DFT results

[DFT (r2SCAN)] tetragonal Ti3Ru2Au [P4/mmm, no. 123]: Ti 3d PDOS at EF (states/eV/Ti atom) = 0.98, Ru 4d PDOS at EF (states/eV/Ru atom) = 0.23, Au 5d PDOS at EF (states/eV/Au atom) = 0.18
[DFT (r2SCAN)] cubic TiCrMnAl [F-43m, no. 216]: Ti 3d PDOS at EF (states/eV/Ti atom) = 0.43, Cr 3d PDOS at EF (states/eV/Cr atom) = 0.23, Mn 3d PDOS at EF (states/eV/Mn atom) = 0.91, Al 3p PDOS at EF (states/eV/Al atom) = 0.062
[r2SCAN+rVV10] VSiTe3 [P-1]: V 3d PDOS at EF (states/eV/V atom) = 0.94, Si 3p PDOS at EF (states/eV/Si atom) = 0.040, Te 5s PDOS at EF (states/eV/Te atom) = 0.005, Te 5p PDOS at EF (states/eV/Te atom) = 0.17
[DFT (r2SCAN)] NaCuTiSeS2 [Cmcm]: Cu 3d PDOS at EF (states/eV/Cu atom) = 0.034, Ti 3d PDOS at EF (states/eV/Ti atom) = 0.61, Se 4p PDOS at EF (states/eV/Se atom) = 0.067, S 3p PDOS at EF (states/eV/S atom) = 0.040
[DFT (r2SCAN)] YGe [Cmcm]: Y 4d PDOS at EF (states/eV/Y atom) = 0.65, Ge 4s PDOS at EF (states/eV/Ge atom) = 0.012, Ge 4p PDOS at EF (states/eV/Ge atom) = 0.18
[DFT (r2SCAN)] PdAu2Zn4 [Cmmm]: Pd 4d PDOS at EF (states/eV/Pd atom) = 0.14, Au 5d PDOS at EF (states/eV/Au atom) = 0.076, Zn 3d PDOS at EF (states/eV/Zn atom) = 0.006
[DFT (r2SCAN)] orthorhombic Ca2Pt2As [Immm, no. 71]: Ca 3d PDOS at EF (states/eV/Ca atom) = 0.095, Pt 5d PDOS at EF (states/eV/Pt atom) = 0.12, As 4s PDOS at EF (states/eV/As atom) = 0.052, As 4p PDOS at EF (states/eV/As atom) = 0.17
[DFT (r2SCAN)] hexagonal Sc6CuSe2 [P-62m, no. 189]: Sc 3d PDOS at EF (states/eV/Sc atom) = 1.23, Cu 3d PDOS at EF (states/eV/Cu atom) = 0.12, Se 4p PDOS at EF (states/eV/Se atom) = 0.044
[DFT (r2SCAN)] orthorhombic AgAu6Al2 [Amm2, no. 38]: Ag 4d PDOS at EF (states/eV/Ag atom) = 0.038, Au 5d PDOS at EF (states/eV/Au atom) = 0.056, Al 3p PDOS at EF (states/eV/Al atom) = 0.32
[DFT (r2SCAN)] tetragonal Y3RuAu2 [P4/mmm, no. 123]: Y 4d PDOS at EF (states/eV/Y atom) = 0.57, Ru 4d PDOS at EF (states/eV/Ru atom) = 0.38, Au 5d PDOS at EF (states/eV/Au atom) = 0.087
[DFT (r2SCAN)] hexagonal YPt3Ga2 [P6/mmm, no. 191]: Y 4d PDOS at EF (states/eV/Y atom) = 0.39, Pt 5d PDOS at EF (states/eV/Pt atom) = 0.20, Ga 4s PDOS at EF (states/eV/Ga atom) = 0.026, Ga 4p PDOS at EF (states/eV/Ga atom) = 0.22
[DFT (r2SCAN)] orthorhombic Ba4Ag3Zn [Pmm2, no. 25]: Ba 5d PDOS at EF (states/eV/Ba atom) = 1.04, Ag 4d PDOS at EF (states/eV/Ag atom) = 0.028, Zn 3d PDOS at EF (states/eV/Zn atom) = 0.005
[DFT (r2SCAN)] Cu14GaSi [Amm2]: Cu 3d PDOS at EF (states/eV/Cu atom) = 0.10, Ga 4s PDOS at EF (states/eV/Ga atom) = 0.12, Ga 4p PDOS at EF (states/eV/Ga atom) = 0.33, Si 3p PDOS at EF (states/eV/Si atom) = 0.37
[DFT (r2SCAN)] tetragonal V3PdAu [I4mm, no. 107]: V 3d PDOS at EF (states/eV/V atom) = 0.91, Pd 4d PDOS at EF (states/eV/Pd atom) = 0.29, Au 5d PDOS at EF (states/eV/Au atom) = 0.11
[DFT (r2SCAN)] monoclinic Cu5FeS4 [Pm, no. 6]: Cu 3d PDOS at EF (states/eV/Cu atom) = 0.024, Fe 3d PDOS at EF (states/eV/Fe atom) = 0.57, S 3p PDOS at EF (states/eV/S atom) = 0.033
[DFT (r2SCAN)] tetragonal NiSiAsO [P4/nmm, no. 129]: Ni 3d PDOS at EF (states/eV/Ni atom) = 0.95, Si 3p PDOS at EF (states/eV/Si atom) = 0.13, As 4s PDOS at EF (states/eV/As atom) = 0.012, As 4p PDOS at EF (states/eV/As atom) = 0.68, O 2p PDOS at EF (states/eV/O atom) = 0.048
[DFT (r2SCAN)] tetragonal Sc2PdZn [P4/mmm, no. 123]: Sc 3d PDOS at EF (states/eV/Sc atom) = 0.79, Pd 4d PDOS at EF (states/eV/Pd atom) = 0.17, Zn 3d PDOS at EF (states/eV/Zn atom) = 0.016
[r2SCAN+rVV10] Tl3Ce2MnS6 [C2/m]: Tl 6s PDOS at EF (states/eV/Tl atom) = 0.004, Tl 6p PDOS at EF (states/eV/Tl atom) = 0.007, Ce 5d PDOS at EF (states/eV/Ce atom) = 0.007, Ce 4f PDOS at EF (states/eV/Ce atom) = 5.51, Mn 3d PDOS at EF (states/eV/Mn atom) = 0.006, S 3p PDOS at EF (states/eV/S atom) = 0.007
[DFT (r2SCAN)] rhombohedral LaPd4CuGa2 [R-3m, no. 166]: La 5d PDOS at EF (states/eV/La atom) = 0.69, La 4f PDOS at EF (states/eV/La atom) = 0.092, Pd 4d PDOS at EF (states/eV/Pd atom) = 0.17, Cu 3d PDOS at EF (states/eV/Cu atom) = 0.12, Ga 4s PDOS at EF (states/eV/Ga atom) = 0.065, Ga 4p PDOS at EF (states/eV/Ga atom) = 0.43
[DFT (r2SCAN)] orthorhombic ZrCo6Ga5 [Cmmm, no. 65]: Zr 4d PDOS at EF (states/eV/Zr atom) = 0.21, Co 3d PDOS at EF (states/eV/Co atom) = 0.38, Ga 4s PDOS at EF (states/eV/Ga atom) = 0.018, Ga 4p PDOS at EF (states/eV/Ga atom) = 0.13
[DFT (r2SCAN)] orthorhombic Tb2Ni2In [Cmmm, no. 65]: Tb 5d PDOS at EF (states/eV/Tb atom) = 0.50, Ni 3d PDOS at EF (states/eV/Ni atom) = 0.40, In 5s PDOS at EF (states/eV/In atom) = 0.041, In 5p PDOS at EF (states/eV/In atom) = 0.44
[DFT (r2SCAN)] InNbS2 [P-6m2]: In 5s PDOS at EF (states/eV/In atom) = 0.25, In 5p PDOS at EF (states/eV/In atom) = 0.15, Nb 4d PDOS at EF (states/eV/Nb atom) = 0.70, S 3p PDOS at EF (states/eV/S atom) = 0.16
[DFT (r2SCAN)] tetragonal Y2ScCu3Ga4 [P-4m2, no. 115]: Y 4d PDOS at EF (states/eV/Y atom) = 0.64, Sc 3d PDOS at EF (states/eV/Sc atom) = 0.99, Cu 3d PDOS at EF (states/eV/Cu atom) = 0.13, Ga 4s PDOS at EF (states/eV/Ga atom) = 0.025, Ga 4p PDOS at EF (states/eV/Ga atom) = 0.45
[DFT (r2SCAN)] half-Heusler MgNiSb [F-43m, no. 216]: Ni 3d PDOS at EF (states/eV/Ni atom) = 0.59, Sb 5s PDOS at EF (states/eV/Sb atom) = 0.026, Sb 5p PDOS at EF (states/eV/Sb atom) = 0.60
[DFT (r2SCAN)] Mo4Mn [I4/m]: Mo 4d PDOS at EF (states/eV/Mo atom) = 0.63, Mn 3d PDOS at EF (states/eV/Mn atom) = 0.54
[DFT (r2SCAN)] ZrTi3Zn [Cmcm]: Zr 4d PDOS at EF (states/eV/Zr atom) = 0.71, Ti 3d PDOS at EF (states/eV/Ti atom) = 0.98, Zn 3d PDOS at EF (states/eV/Zn atom) = 0.017
[DFT (r2SCAN)] trigonal La2Au4GeBi [P-3m1, no. 164]: Bi 6p PDOS at EF (states/eV/Bi atom) = 0.46
[DFT (r2SCAN)] hexagonal LaNi3Sn2 [P-62m, no. 189]: La 5d PDOS at EF (states/eV/La atom) = 0.70, La 4f PDOS at EF (states/eV/La atom) = 0.060, Ni 3d PDOS at EF (states/eV/Ni atom) = 0.59, Sn 5s PDOS at EF (states/eV/Sn atom) = 0.033, Sn 5p PDOS at EF (states/eV/Sn atom) = 0.35
[DFT (r2SCAN)] monoclinic Sr2Co2Ge2C [C2/m, no. 12]: Sr 4d PDOS at EF (states/eV/Sr atom) = 0.32, Co 3d PDOS at EF (states/eV/Co atom) = 0.68, Ge 4s PDOS at EF (states/eV/Ge atom) = 0.019, Ge 4p PDOS at EF (states/eV/Ge atom) = 0.42, C 2p PDOS at EF (states/eV/C atom) = 0.20
[DFT (r2SCAN)] monoclinic Hf2Ti3C4 [C2/m, no. 12]: Hf 5d PDOS at EF (states/eV/Hf atom) = 0.36, Ti 3d PDOS at EF (states/eV/Ti atom) = 0.41, C 2p PDOS at EF (states/eV/C atom) = 0.066
[DFT (r2SCAN)] BaSr5Au6 [Cmmm]: Ba 5d PDOS at EF (states/eV/Ba atom) = 1.02, Sr 4d PDOS at EF (states/eV/Sr atom) = 0.79, Au 5d PDOS at EF (states/eV/Au atom) = 0.049
[DFT (r2SCAN)] Ir3Zn7 [C2/m]: Ir 5d PDOS at EF (states/eV/Ir atom) = 0.39, Zn 3d PDOS at EF (states/eV/Zn atom) = 0.008